First-principles data

Ga2AlN3 (gallium aluminum nitride) (space group Cmc2_1), temperature: 300
functional: r²SCAN
lattice thermal conductivity in its best direction at 300 K by the Boltzmann equation in r2SCAN: 127.37 W/(m K)
mean lattice thermal conductivity with one isotope of each element at 300 K by the Boltzmann equation in r2SCAN: 126.69 W/(m K)
share of the heat-carrying phonons' scattering that is by four-phonon collisions at 300 K by the Boltzmann equation in r2SCAN: 2.5 %
free path beyond which half of the heat is carried at 300 K by the Boltzmann equation in r2SCAN: 639.2 nm
lattice thermal conductivity along a at 300 K by the Boltzmann equation in r2SCAN: 112.61 W/(m K)
lattice thermal conductivity along b at 300 K by the Boltzmann equation in r2SCAN: 118.51 W/(m K)

diaboleite (Pb2CuO4H4Cl2)
functional: r²SCAN+rVV10 and HSE06
highest polar longitudinal frequency: 3652 cm-1

MgIn2As2 (space group P63/mmc)
functional: r²SCAN
volume: 25 Å³/atom

Ba5O4 (barium oxide) (space group I4/m)
functional: r²SCAN+rVV10
bulk modulus: 52 GPa